Ta₃Te₂ in P4/nmm by r2SCAN+rVV10 => atomic volume 22.5 A^3/atom
Al₈N₂AsP₃Sb₂ in C2 by HSE06 => threshold energy for strong absorption (10 per micrometer) 2.567 eV, reflectance (589 nm) 29.94 %, index of refraction at 589 nm 3.417, k (589 nm) 0.008, index of refraction at 193 nm 1.797, k (193 nm) 2.591
CeAuPb in P6₃/mmc by r²SCAN => Fermi-level DOS including spin-orbit effects 0.28 per eV per atom
Ag3Al5 in P4mm by GGA-PBEsol => average DOS within approximately ±0.4 eV of the Fermi level 0.313 states/eV per atom